DFT results

compound & functional & spin moment at the Nb site [μ_B] & spin moment at the Co site [μ_B] \\
\hline
C15 Co$_{2}$Nb & hybrid DFT (HSE06) & 0.00 & 1.97 \\